With HSE06+D3, we obtain for C5H6N2O4 (P-1, no. 2) (+1% biaxial strain in the (010) plane) a longest O–neighbour distance in the first coordination sphere of 1.261 Å.